Calculated properties

## Ti₂N (space group #164)
r²SCAN results
unit-cell volume (Z = 1): 36.99 Å³

## Na₃HfNbSi₃O₁₂ (space group #9)
HSE results
cell volume: 1050 Å³
number of formula units Z: 4

## CaCr₂O₄ (space group #63)
HSE results
volume of the unit cell: 286.4 Å³
number of atoms in the cell: 28

## chalcopyrite BeSnP₂
GGA-PBEsol results
cell volume V (Z = 4): 312.1 Å³
volume per atom: 19.51 Å³

## SrSnP (space group P4/nmm)
rVV10 results
volume of the unit cell: 175.2 Å³
number of formula units Z: 2

## Ca₃Bi₂O (space group #63)
r²SCAN results
unit cell volume: 641.8 Å³
number of formula units Z: 4

## CoSb₃ skutterudite
vdW-DF2 results
cell volume (Z = 8): 848.3 Å³

## Li3PdGa2Al3 (space group P-62m)
r²SCAN results
unit cell volume: 138.2 Å³
number of atoms in the cell: 9

## chalcopyrite MgSiSb₂
PET-OMAD-S (machine-learned potential) results
unit cell volume (16 atoms): 476.9 Å³

## Mg₂AuCu₃ (space group #166)
EAM (force field) results
remark: doubtful: it relaxed to a cell whose proportions differ from the given one's by over 8%
unit cell volume (hexagonal axes, 18 atoms): 290.1 Å³
volume per atom: 16.12 Å³

## Mg3NpZr2N6 (space group C2/m)
r²SCAN results
unit-cell volume (Z = 2): 289.4 Å³

## omega-phase Ti
GGA-PBEsol results
unit-cell volume: 49.17 Å³
number of atoms in the cell: 3
volume per atom: 16.39 Å³